First-principles data

1. MnCrOF2 (P21): r²SCAN+U density 4.37 g/cm³, energy above competing phases 87 meV/atom
2. NaCrTe2 (P63/mmc): r²SCAN density 5.12 g/cm³, energy above competing phases 20 meV/atom, cohesive energy 3.02 eV/atom
3. a-Hf-Ge-Ta-O (cation ratio Hf:Ge:Ta = 59:22:19): r²SCAN+rVV10 (remark: a learned potential made the glass) density 7.95 g/cm³
4. Y3Ir2 (I4/mcm): r²SCAN density 9.54 g/cm³
5. Nb2Te (C2/m): r²SCAN+D4 density 8.40 g/cm³, energy above competing phases 44 meV/atom, states at Fermi level 0.44 per eV per atom
6. amorphous zirconium-hafnium-silicon-boron alloy (55 at.% Zr, 26 at.% Hf, 12 at.% Si and 7 at.% B): r²SCAN (remark: a learned potential made the glass) density 8.062 g/cm³, mean coordination 11.81, mean bond length 3.079 Å, formation energy -0.169 eV/atom
7. CuNiO2 (C2/m): r²SCAN+U density 6.67 g/cm³, energy above competing phases 15 meV/atom
8. LaSi (I41/amd): revTPSS density 5.51 g/cm³, states at Fermi level 1.03 per eV per atom; vs measured: LaSi (orthorhombic, Pnma): density = 5.386 g/cm³ (X-ray density)